Formula & Space group & Method & Density of states within about 0.4 eV of the Fermi energy [states/eV per atom] \\
\hline
ZrTiTe4 & P2/m & OFR2 & 0.426 \\
V3W & Fm-3m & HSE06 hybrid DFT & 1.110 \\